tetragonal Sr2AuGa4Al3 (space group P-4m2, #115) / r²SCAN / worst-axis ρ_0λ: 29.6 ×10⁻¹⁶ Ω m²
monoclinic LiAgBr3 (space group Cc, #9) / r2SCAN+rVV10 / worst-axis ρ_0λ: 73.0 ×10⁻¹⁶ Ω m²
monoclinic Sr2Au6ZnGe (space group C2/m, #12) / r²SCAN / worst-axis ρ_0λ: 33.7 ×10⁻¹⁶ Ω m²
orthorhombic Sr2Au5Ge3 (space group Ibam, #72) / r²SCAN / worst-axis ρ_0λ: 32.9 ×10⁻¹⁶ Ω m²